Computed values

PBEsol+DMFT run on TiGeSi (F222) finished: Sommerfeld coefficient γ = 3.051 mJ/(mol K²)
DFT (r2SCAN) run on Ti2WSi2 (P4/mbm) finished: energy above the ground-state hull = 0.0 meV per atom, atomisation energy per atom = 6.03 eV/atom, electronic density of states at the Fermi level N(EF) = 0.31 per eV per atom, unrenormalized Sommerfeld coefficient γ0 = 3.65 mJ/(mol K²), mass density = 7.60 g/cm³, formation energy per atom including spin-orbit coupling = -0.693 eV/atom
r2SCAN+U run on YNiO3 (yttrium nickel oxide) (#62) finished: energy above the ground-state hull = 0.0 meV per atom, electronic density of states at the Fermi level N(EF) = 0.12 per eV per atom, unrenormalized Sommerfeld coefficient γ0 = 1.45 mJ/(mol K²), mass density = 6.12 g/cm³
r2SCAN+rVV10 run on La6GeSb2S3 (#12) finished: energy above the ground-state hull = 52 meV per atom, atomisation energy per atom = 5.57 eV/atom, electronic density of states at the Fermi level N(EF) = 0.37 per eV per atom, unrenormalized Sommerfeld coefficient γ0 = 10.4 mJ/(mol K²), mass density = 5.87 g/cm³, formation energy per atom including spin-orbit coupling = -1.884 eV/atom
r2SCAN+rVV10 run on AgSBr3 (#2) finished: energy above the ground-state hull = 48 meV per atom, atomisation energy per atom = 2.30 eV/atom, electronic density of states at the Fermi level N(EF) = 0.28 per eV per atom, unrenormalized Sommerfeld coefficient γ0 = 3.30 mJ/(mol K²), mass density = 4.58 g/cm³
r2SCAN+rVV10 run on SrLa2Se4 (strontium lanthanum selenide) (#227) finished: S_vib(50 K) = 51.8 J/(mol K), S_vib(100 K) = 128.1 J/(mol K), S_vib(200 K) = 233.8 J/(mol K), S_vib(298 K) = 301.0 J/(mol K), S_vib(600 K) = 420.7 J/(mol K), S_vib(1000 K) = 509.6 J/(mol K)
DFT (r2SCAN) run on Sr4Pd5PtP6 (strontium palladium platinum phosphide) (#71) finished: energy above the ground-state hull = 24 meV per atom, atomisation energy per atom = 4.37 eV/atom, electronic density of states at the Fermi level N(EF) = 0.31 per eV per atom, unrenormalized Sommerfeld coefficient γ0 = 11.7 mJ/(mol K²), mass density = 6.88 g/cm³, formation energy per atom including spin-orbit coupling = -1.006 eV/atom
r2SCAN+rVV10 run on FeIn2TeSe3 (P1) finished: heat capacity Cv at 50 K = 72.8 J/(mol K), heat capacity Cv at 100 K = 126.0 J/(mol K), heat capacity Cv at 200 K = 158.9 J/(mol K), heat capacity Cv at 298 K = 167.3 J/(mol K), heat capacity Cv at 600 K = 172.9 J/(mol K), heat capacity Cv at 1000 K = 173.6 J/(mol K)